r2SCAN predicts that InKRb2F6 (C2/c) has a volume of the conventional unit cell (Z = 4) of 838.8 Å³.